Calculated properties

PtS [P42/mmc] was studied in PET-OMAD-S (machine-learned potential), where its Hill shear modulus equals 29.25 GPa, its Young's modulus E in the Hill approximation equals 81.86 GPa, its C11 equals 183.2 GPa, its C12 equals 66.99 GPa, its C13 equals 129.3 GPa and its C33 equals 291.0 GPa.
Within PBE force theorem, BaMn₂P₂ [#139] (transition: Néel) is found to have a θCW (magnetic force theorem) of -3110 K.
CsCdBi [#194] was studied in HSE06 with spin-orbit coupling, where its energy gap Eg from HSE06 with spin-orbit interaction equals 0.48 eV and its HSE06 topological band gap equals 0.48 eV.
Within PBEsol, InBN₂ [#115] (remark: doubtful) is found to have a mean electronic dielectric constant ε∞ of 8.664, a direction-averaged lattice contribution to the thermal conductivity at 300 K of 38.36 W/(m·K), a lattice thermal conductivity perpendicular to the c axis at 300 K of 41.83 W/(m·K), a phonon thermal conductivity along the c-axis at 300 K of 31.43 W/(m·K), an isotropic average of the lattice thermal conductivity tensor at 300 K in the absence of isotopic disorder of 38.71 W/(m·K) and a mean long-wavelength refractive index of 2.943.